orthorhombic Li₃Lu₂ScPt₃Pb₃ (Imm2, No. 44)
functional: DFT (PBEsol)
lowest optical phonon at the zone centre (negative if imaginary): 48.65 cm⁻¹

rock-salt RbI
functional: BLYP
bulk modulus: 8 GPa
expt.: bulk modulus 10.77 GPa (rock salt, single crystal, 300 K, adiabatic, ultrasonic pulse)

orthorhombic MgNi₂As (Cmcm, No. 63)
functional: r2SCAN meta-GGA
colour CIELAB (L*): 75
colour CIELAB (a*): 7
colour CIELAB (b*): 6
colour CIELAB (C*): 9

K2NiF4-type Ca₂GeO₄ (I4/mmm, No. 139)
functional: r2SCAN meta-GGA
electron Frohlich coupling: 2.13
electron polaron binding: 151 meV
electron polaron mass: 0.68 m_e
hole Frohlich coupling: 4.10
hole polaron binding: 297 meV
mean longitudinal polar phonon: 69 meV

orthorhombic ordered EuMg₀.₅Zn₀.₅Al₃ (C222, No. 21), +3% biaxial strain parallel to (100)
functional: optB86b-vdW+U
calculated band gap: 0.00 eV

orthorhombic SrInBi₄ (Cmcm, No. 63)
functional: r2SCAN+rVV10
calculated band gap: 0.00 eV

orthorhombic La₂Cu₃Ge (Pmm2, No. 25), with the lattice vectors of La₂Zn₃Ge
functional: DFT (PBEsol)
density of states within about 0.2 eV of the Fermi level: 0.673 states/eV per atom
Drude plasma energy (mean over directions): 2.990 eV
resistivity times mean free path, ρλ (mean over directions): 20.78 10⁻¹⁶ Ω m²

BiPtF7 (P21/c)
functional: r2SCAN meta-GGA
elastic constant (C46): -18.0 GPa

cubic Zr₃ON₃ (I4̄3m, No. 217)
functional: r2SCAN meta-GGA
volume: 13.8 Å³ per atom

orthorhombic CdSO₄ (Cmcm, No. 63)
functional: r2SCAN meta-GGA
highest phonon frequency: 1248 cm-1
highest longitudinal phonon frequency at gamma: 1248 cm-1
mean phonon frequency: 470 cm-1
Debye temperature of the mean phonon frequency: 901 K
widest phonon gap: 300 cm-1
zero point energy: 87.3 meV/atom

cubic NbRu₂Zn (Fm3̄m, No. 225), pressurized to 10 GPa
functional: DFT (PBEsol)
calculated band gap: 0.00 eV

Mg7Sn (I4/mmm), (100) surface, 11.2 Å film
functional: HSE06 hybrid DFT
remark: doubtful: it includes the strain energy of another functional's geometry
surface energy: 0.73 J/m²